Within GGA-PBEsol, Zn$_4$Au$_2$EuSrGe$_2$ [Amm2, no. 38] (remark: another spin order may be lower) is found to have a total spin moment of 6.85 μB per formula unit.
DyKSe$_2$ [R-3m, no. 166] was studied in r2SCAN+rVV10 (remark: 4f moments left out), where its total spin moment equals 0.00 μB per formula unit.
Within r2SCAN+rVV10, CuY$_2$KS$_4$ [Cmcm, no. 63] is found to have a total spin moment of 0.00 μB per formula unit.
Within r²SCAN, BeBa$_4$O$_3$Te$_2$ [P6$_3$/mmc, no. 194] is found to have a total spin moment of 0.00 μB per formula unit.
PtCo$_2$Fe$_3$ [P4/mmm, no. 123] was studied in DFT-LDA (remark: another spin order may be lower), where its total spin moment equals 11.94 μB per formula unit.
Within GGA-PBEsol, PdMnP [P4/nmm, no. 129] is found to have a total spin moment of 2.16 μB per formula unit.
Within r2SCAN+rVV10, K2SnTe3 [Cmce] is found to have a total spin moment of 0.00 μB per formula unit.
Rh2TeBr5 [P-1] was studied in r2SCAN+D4, where its total spin moment equals 0.00 μB per formula unit.
Within r²SCAN, TiCu$_2$Te$_3$ [C2/m, no. 12] is found to have a total spin moment of 0.00 μB per formula unit.
Within r²SCAN, Li2Mn2Ge2O7 [Ama2] is found to have a total spin moment of 0.00 μB per formula unit.
Within PBE+U, Al$_3$CrSr$_2$O$_8$ [P2$_1$, no. 4] (remark: another spin order may be lower) is found to have a total spin moment of 3.00 μB per formula unit.
Ba6SbSe4 [Cmcm] was studied in r2SCAN+rVV10, where its total spin moment equals 0.98 μB per formula unit.